Simulation summary

At the r²SCAN+rVV10 level, tetragonal InGaSb₂(100) [zincblende (110)] covered by bcc W(110) shows a minimum atom–atom distance between film and substrate of 2.53 Å and an interface dipole (ID) of 0.78 eV.
According to r²SCAN+rVV10, Fm-3m Na2O(111) on Fd-3m Si(111) has a minimum atom–atom distance between film and substrate of 3.25 Å.
According to r²SCAN+rVV10, monoclinic Ta₂O₅(110) covered by hexagonal Ti₂GaC(0001) has a minimum atom–atom distance between film and substrate of 1.88 Å and an interface dipole (ID) of 1.36 eV.